Computed values

hexagonal magnesium boronitride was studied in derived from HSE06, and from the study of doping limits (r²SCAN, against HSE06's band edges), where its energy difference between the n-type and p-type doping limits equals 2.85 eV.
Within derived from HSE06, and from the study of doping limits (r²SCAN+rVV10, against HSE06's band edges), ordered MgSe0.5S0.5 (No. 115) is found to have an energy difference between the n-type and p-type doping limits of 4.22 eV.